Simulation summary

neodymium dititanate in P2$_{1}$, monoclinic / r2SCAN+U (remark: 4f moments left out) / magnetic moment 0.00 μB per formula unit
KIn$_{4}$ in I4/mmm, tetragonal / r2SCAN+rVV10 / magnetic moment per formula unit 0.00 μB
SrAg$_{2}$In$_{3}$ in P6/mmm, hexagonal / r²SCAN / total magnetic moment 0.00 μB/formula unit
Ti2SiN in P63/mmc / r²SCAN / net moment per formula unit 0.00 μB
CsGdGeSe4 in P212121 / PBE+U (remark: another spin order may be lower) / magnetic moment per formula unit 7.0 μB
VFe$_{2}$Ru in P4mm, tetragonal / r²SCAN / total magnetic moment 4.85 μB/formula unit
potassium lead tribromide in R$\bar{3}$, rhombohedral / r2SCAN+rVV10 / magnetic moment 0.00 μB per formula unit
Y$_{2}$MnCoPb$_{2}$ in P$\bar{4}$m2, tetragonal / r²SCAN (remark: another spin order may be lower) / magnetic moment per formula unit 5.10 μB
cubic calcium ruthenium trioxide / HSE06 (remark: another spin order may be lower) / net magnetic moment 2.0 μB/formula unit
Mn$_{5}$V$_{3}$ in Cmmm, orthorhombic / AM05 (remark: doubtful) / total magnetic moment per formula unit 6.74 μ_B
thallium arsenic selenide in R3m, rhombohedral / r²SCAN / magnetic moment per formula unit 0.00 μB
Ni$_{4}$LiCu in P2/m, monoclinic / PBEsol+SOC (remark: another spin order may be lower) / total magnetic moment per formula unit 1.56 μB
Ba3Mg6Bi5Sb in Pnma / HSE06 / net moment 0.00 μB/formula unit
PrMoO3 in Pnma / r2SCAN+U (remark: 4f moments left out) / M$_{tot}$ 0.00 μB per formula unit
Li$_{8}$Mn$_{3}$Si$_{4}$O$_{15}$ in Cm, monoclinic / r2SCAN+U / magnetic moment 0.00 μB per formula unit
SnSb$_{3}$S$_{3}$Br$_{5}$ in P1, triclinic / r2SCAN+rVV10 / total magnetic moment 0.00 μB/formula unit